First-principles data

compound  symmetry  theory  remark  energy of formation [eV per atom]
In3Te2  R-3m  r2SCAN+rVV10  -  -0.34
CuReCl6  C2/m  r2SCAN+rVV10  -  -0.83
C16H6N4O4  P21  r2SCAN+rVV10  -  0.06
GeBi2Se4  R-3m  optB86b-vdW  -  -0.35
Rb3NdTm2Te6  C2/m  r2SCAN+rVV10  -  -1.63
Ir2Cu3Zn3  Pmmm  DFT (r2SCAN)  -  -0.17
Ir3PtSi4  P4/mmm  hybrid DFT (HSE06)  doubtful: it includes the strain energy of another functional's geometry  -0.37
AgMgSn  I4mm  hybrid DFT (HSE06)  doubtful: it relaxed to a cell whose proportions differ from the given one's by over 8%  -0.05
Ti2AuAg3  P4mm  hybrid DFT (HSE06)  doubtful: it includes the strain energy of another functional's geometry  -0.07
Rb2SnHg2Te4  C2/m  MS0  -  -0.57
Sc3Ni7B2  P63/mmc  DFT (r2SCAN)  -  -0.55
Zr5Ge3P  P63/mcm  DFT (r2SCAN)  -  -1.06
GaAl2As2Sb  I-4m2  PET-OMat-S (machine-learned potential)  -  -0.29
PdIrVS4  Imma  DFT (r2SCAN)  -  -0.67
CoIn2  Fm-3m  hybrid DFT (HSE06)  doubtful: a missing or small moment may come from starting with too little spin, or none  0.31
Mg3ZrNi8  R3m  DFT (r2SCAN)  -  -0.27